Task: estimate the GGA-PBEsol result for orthorhombic IrGe [Pnma, #62].
Answer: mean linear thermal expansion at 300 K in the full quasi-harmonic approximation by PBEsol 8.3 10⁻⁶/K and share of the other modes' expansion at 300 K that stiffening modes cancel, by PBEsol 15 %

Task: estimate the PBEsol, fully quasi-harmonic result for rhombohedral AgHf$_4$N$_3$ [R$\bar{3}$m, #166].
Answer: mean linear thermal expansion at 300 K in the full quasi-harmonic approximation by PBEsol 7.4 10⁻⁶/K

Task: estimate the PBEsol, fully quasi-harmonic result for cubic BeAlB [F$\bar{4}$3m, #216].
Answer: mean linear thermal expansion at 300 K in the full quasi-harmonic approximation by PBEsol 9.1 10⁻⁶/K

Q: What does GGA-PBEsol give for Hf5NiSb3 [P63/mcm]?
A: The mean linear thermal expansion at 300 K in the full quasi-harmonic approximation by PBEsol is 10.5 10⁻⁶/K, the share of the other modes' expansion at 300 K that stiffening modes cancel, by PBEsol is 0.0 % and the mismatch with 8 × 10⁻⁶/K of the mean linear thermal expansion from 300 to 1000 K by PBEsol is 2.4 10⁻⁶/K.

Task: estimate the GGA-PBEsol result for full-Heusler Ni$_2$ZrIn.
Answer: mean linear thermal expansion at 300 K in the full quasi-harmonic approximation by PBEsol 13.1 10⁻⁶/K and share of the other modes' expansion at 300 K that stiffening modes cancel, by PBEsol 0.0 %

Q: What does PBEsol, fully quasi-harmonic give for orthorhombic CeCoSi$_2$ [Cmcm, #63]?
A: The mean linear thermal expansion at 300 K in the full quasi-harmonic approximation by PBEsol is 9.7 10⁻⁶/K.

Task: estimate the GGA-PBEsol result for cubic TmTl$_3$ [Pm$\bar{3}$m, #221].
Answer: mean linear thermal expansion at 300 K in the full quasi-harmonic approximation by PBEsol 25.5 10⁻⁶/K and adiabatic warming under pressure at 300 K by PBEsol 11.5 K/GPa

Task: estimate the PBEsol, fully quasi-harmonic result for hexagonal Ti$_2$AlB$_2$ [P$\bar{6}$m2, #187].
Answer: mean linear thermal expansion at 300 K in the full quasi-harmonic approximation by PBEsol 6.7 10⁻⁶/K